Calculated properties

DFT-r2SCAN gives FeOSe [P2_1/c] a calculated smallest valence-to-conduction band separation at the same k-point of 0.36 eV.
DFT-r2SCAN gives the (112) surface of La3Ir2B2N3 [I4/mmm] a work function Φ of 2.78 eV.
DFT-r2SCAN gives CdSc2ZrO [P4/mmm] a density of states N(E) averaged over approximately EF ± 0.2 eV of 0.532 states/eV per atom, a Drude plasma energy ħω_p averaged over directions of 3.531 eV, a ħω_p,ab of 3.260 eV, a ħω_p,c of 4.019 eV, an orientationally averaged ρλ figure of merit of 16.22 10⁻¹⁶ Ω m² and a bulk resistivity × MFP, basal plane of 18.15 10⁻¹⁶ Ω m².
DFT-PBEsol gives a neutral Au vacancy in Au2Cu3 [R-3m] (35-atom cell) a density of states N(E) averaged over approximately EF ± 0.4 eV of 0.294 states/eV per atom.
DFT-r2SCAN predicts that HfNb [P2_1/m] has an unscreened plasma energy of the conduction electrons of 4.85 eV, a smallest principal Drude plasma energy ħω_p of 4.32 eV, a lowest-energy plasmon of 13.02 eV, a LSPR quality factor −ε′/ε″ (λ = 633 nm) of 0.54, a solar-weighted absorptance of an optically thick sample of 35 % and a visible light transmittance of a 10 nm film of 30 %.
DFT-r2SCAN gives U2MnCo3Si4 [P-4m2] an orbital-resolved DOS at EF for U 6d (eV⁻¹ per U atom) of 0.29, an orbital-resolved DOS at EF for U 5f (eV⁻¹ per U atom) of 1.47, an orbital-resolved DOS at EF for Mn 3d (eV⁻¹ per Mn atom) of 0.29, an orbital-resolved DOS at EF for Co 3d (eV⁻¹ per Co atom) of 0.48 and an orbital-resolved DOS at EF for Si 3p (eV⁻¹ per Si atom) of 0.14.
r2SCAN shifted to the HSE06 gap with spin–orbit coupling predicts that Bi2In4S9 [P-3c1] has a long-wavelength refractive index of 3.04, a high-frequency dielectric constant ε∞ of 9.23, an index of refraction at 589 nm of 3.85, a long-wavelength Δn of 0.051, a Δn at 589 nm of 0.112 and an energy at which direct absorption first reaches 1 per micrometre of 2.02 eV.
DFT-r2SCAN predicts that Hf6MnRu5 [Immm] has a free-carrier plasma frequency of 4.25 eV, a vF,rms of 7.35 ×10⁵ m/s, a λ × ρ0 of 21.3 ×10⁻¹⁶ Ω m², an ωp,min of 4.18 eV, a maximum plasma energy ħω_p of 4.33 eV and a resistivity–mean free path product along the best axis of 20.4 ×10⁻¹⁶ Ω m².
DFT-r2SCAN predicts that CoGeZr [P4/nmm] has a N(EF) of 0.43 per eV per atom.
DFT-r2SCAN gives In2MgRh4Y [P4/mmm] a dω_max/dP of 3.4 cm-1/GPa, a Grüneisen parameter of the highest-frequency mode of 1.83, a minimum mode Grüneisen parameter for frequencies at or above 50 cm-1 of 1.3 and a B0 of 147 GPa.
DFT-r2SCAN predicts that AlHfNi [P-62m] has a spectral reflectance R(λ) at 450 nm of 54 %, a spectral reflectance R(λ) at 550 nm of 57 %, a spectral reflectance R(λ) at 633 nm of 56 % and a spectral reflectance R(λ) at 650 nm of 56 %.
r2SCAN+rVV10 gives Heusler Co2MnSi [Fm-3m] a largest site-resolved magnetic moment of 3.06 Bohr magnetons, a magnetic polarization J of 1.35 T, an unsigned degree of spin polarisation at EF of 100 % and an energy of the lowest non-ferromagnetic order relative to the ferromagnetic state of 186 meV per magnetic atom. As measured, it has an ordered moment of 3.57 μB (Heusler, for Mn) and a saturation magnetisation of 1.256 T (L21).
r2SCAN+rVV10 predicts that AsLaTe [Pnma] has a zz component of the La electric-field-gradient tensor in its principal axis system of -1.62 ×10²¹ V/m², an electric field gradient asymmetry η at the lanthanum nucleus of 0.38, a La quadrupolar coupling constant CQ (absolute value) of 8.05 MHz, a highest ν_NQR(La) of 1.70 MHz, a zz component of the As electric-field-gradient tensor in its principal axis system of -30.2 ×10²¹ V/m² and an electric field gradient asymmetry η at the arsenic nucleus of 0.38.
r2SCAN shifted to the HSE06 gap gives PbMgZnF6 [P-31c] an energy at which direct absorption first reaches 1 per micrometre of 6.46 eV, a calculated blueshift of the absorption onset from the bandgap of 0.31 eV, an energy at which direct absorption first reaches 10 per micrometre of 6.62 eV, a direct absorption coefficient at 589 nm of 0.00 per μm and a theoretical maximum power conversion efficiency of a 0.5 μm thick solar cell from direct absorption of 0.0 %.
r2SCAN+U predicts that CrDyO6Te [P-31c] has an in-plane (ab) hole effective mass of 4.1 mₑ and a hole effective mass along [001] of 5.8 mₑ.
r2SCAN+rVV10 gives C8H6Cd2I4N4 [P2_1/c] an energy above the ground-state hull of 257 meV per atom, a cohesion energy of 4.38 eV per atom, a volumetric mass density of 3.79 g/cc and a ΔEf with SOC of -0.074 eV per atom.
DFT-PBEsol predicts that Co3Ni2PdPt6 [P-1] has an enthalpy of formation of -0.02 eV per atom.
DFT-r2SCAN predicts that SbSi2Sr5 [I4/mcm] has an interstitial electron count per f.u. of 0.34.
r2SCAN+rVV10 gives F8SbV [P-1] an atomic volume of 13.7 Å³ per atom.
r2SCAN+rVV10 predicts that amorphous Zn40Al31Ga29 oxide (remark: a learned potential made the glass) has a Cahill minimum lattice thermal conductivity at 300 K of 1.1 W m⁻¹ K⁻¹, a κ_min (Cahill-Pohl, high-T limit) of 1.2 W m⁻¹ K⁻¹, a longitudinal sound velocity vl of 5.68 km/s and a transverse sound velocity vt of 3.01 km/s.
PBEsol+DMFT gives InTi3 [I4/mmm] a max. long-lived d moment (PM state) of 0.229 Bohr magnetons, a maximum instantaneous local moment of a d shell of 1.684 Bohr magnetons and a ratio of the quasiparticle effective mass to the band mass of 1.258.
r2SCAN+U shifted to the HSE06 gap predicts that CoP4O11 [P21/c] has an energy at which direct absorption first reaches 1 per micrometre of 6.08 eV, a calculated blueshift of the absorption onset from the bandgap of 0.95 eV, an energy at which direct absorption first reaches 10 per micrometre of 8.34 eV, a direct absorption coefficient at 589 nm of 0.00 per μm and a theoretical maximum power conversion efficiency of a 0.5 μm thick solar cell from direct absorption of 0.0 %.
DFT-r2SCAN gives NiZn5Zr6 [Immm] a bulk resistivity times mean free path along the axis where the product is largest of 50.4 ×10⁻¹⁶ Ω m² and a current spin polarization of -4 %.
DFT-r2SCAN gives HfMoP [P-62m] a percent change in lattice parameter a per 1% change in volume of 0.32 and a relative change in cell parameter c (%) for a relative volume change of 1% of 0.36.